First-principles data

Formula, Space group, Case, Theory, Remark, Result
triclinic Sb₂C₆AsF₉, P1, -, r²SCAN+rVV10, -, volume 13.8 Å3/atom
tetragonal SnSi₅, I4̄m2, "(1 0 0) facet, 5.9 Å film, hydrogen-capped", LDA, doubtful: it includes the strain energy of another functional's geometry, excess energy per unit surface area vs. the bulk and free H₂ molecules 0.062 J/m^2
NaSbP2Se6, P21, -, HSE06, -, computed smallest direct gap 2.46 eV
tetragonal K₂(ClF₄)(HF₂), P4/mbm, -, HSE06, -, computed band gap 5.97 eV
monoclinic BaSrTi₂O₆, Pm, +3% uniaxial strain along [100], PBE, -, m_e* 0.70 mₑ
NaBiO2, C2/c, -, PBE, -, density 6.79 g/cm3; formation energy with respect to competing phases -17 meV per atom; E_coh per atom 3.82 eV per atom
orthorhombic RbBaI₃, Cmcm, -, HSE06, -, computed smallest direct gap 4.82 eV
cubic HgGa₂, Fm3̄m, -, PBEsol, without LO-TO splitting, highest phonon wavenumber at q = 0 (without LO–TO splitting) 127 cm⁻¹
cubic GdZrIr₄, F4̄3m, -, r²SCAN, -, formation energy per atom -0.75 eV per atom
rhombohedral NiCr(BO₃)₂, R3̄, -, r²SCAN+U, -, shear elastic modulus 100 GPa; modulus of elasticity in tension 255 GPa
hexagonal BaAg₃Sb₂, P6/mmm, -, r²SCAN, -, density 7.43 g/cm3; E_coh per atom 2.85 eV per atom; N(E_F) 0.438 per eV per atom
K2NiF4-type Sr₂CoO₄, -, "double counting: following, kelvin: 600", PBEsol+DMFT at 600 K, -, relative DMFT spectral weight of the magnetic ions at the poorer gap edge (taken as 0 for no gap or a gap set by a wide band) 0.0 %